First-principles data

| compound | symmetry | system | method | remark | surface energy [J/m2] |
|---|---|---|---|---|---|
| cubic Mg4B6O12S | I-43m | (411)-oriented surface | r²SCAN | may be polar | 1.36 |
| A15 Nb3Ir | - | (221)-oriented surface | r²SCAN | - | 2.91 |
| tetragonal CeRu2Si2 | I4/mmm | (101)-oriented surface, outermost layer a half-occupied layer of Ce, subsurface Ru | r²SCAN | - | 2.26 |
| In2BiTe | R-3m | (01-12) surface | r2SCAN+rVV10 | - | 0.61 |
| tetragonal ordered Hf0.5Zr2.5Si2 | P4/m | (111)-oriented surface | r²SCAN | - | 2.10 |
| orthorhombic LuCuO3 | Pna21 | (011)-oriented surface | r2SCAN+U | may be polar | 0.98 |
| monoclinic Nb2VC2 | C2/c | (131)-oriented surface | r²SCAN | - | 2.18 |
| triclinic Ga2GeO5 | P-1 | (101)-oriented surface | r²SCAN | - | 1.10 |
| inverse Heusler Mn2NiSn | - | (311)-oriented surface | r²SCAN | - | 1.12 |
| tetragonal Mo2MnB2 | P4/mbm | (110)-oriented surface | r²SCAN | - | 3.37 |
| monoclinic MgZn2Te3 | Cc | (010)-oriented surface, 6.6 Å film | HSE06 | - | 0.33 |
| cerium zirconate pyrochlore | - | (211)-oriented surface | r²SCAN | - | 1.56 |
| cerussite (PbCO3) | Pnma | (100) surface | r2SCAN+rVV10 | - | 0.46 |
| monoclinic NaGe2Br5 | C2 | (30-2)-oriented surface | r2SCAN+rVV10 | - | 0.19 |
| tetragonal Fr5HF4 | I4/m | (100)-oriented surface, 9.7 Å film | r2SCAN+D4+SOC | - | 0.24 |
| rhombohedral SrPt2Al | R-3m | (10-14)-oriented surface | GGA-PBEsol | - | 1.02 |
| tetragonal Y4Ga2O | I4/mmm | (100)-oriented surface, 4.5 Å film | GGA-PBEsol | doubtful: the cells may differ in a second way, such as a distortion that only some of them made, so their differences needn't come from the stated change | 1.10 |
| cubic ordered W0.25Mo0.75 | Fm-3m | (311)-oriented surface | LDA | - | 3.69 |
| orthorhombic yttrium nickelate | Pnma | (001)-oriented surface, 7.7 Å film | HSE06 | doubtful: it includes the strain energy of another functional's geometry | 1.21 |
| hexagonal ScOsGe | P-62m | (10-10)-oriented surface, outermost layer Sc, subsurface Ge | r²SCAN | - | 2.26 |
| Ca4MgRh | C2/c | (010) surface, ending in 2 Ca over Mg | r²SCAN | - | 0.45 |
| BaTiSe3 | P63/mmc | (11-20) surface, ending in half a plane of Se over BaTiSe | r2SCAN+rVV10 | - | 0.52 |
| tetragonal Nb3Pd2 | I4/mmm | (101)-oriented surface, 11.0 Å film | r²SCAN | - | 2.41 |
| trigonal Ir2WO6 | P321 | (21-31)-oriented surface | r²SCAN | may be polar | 1.86 |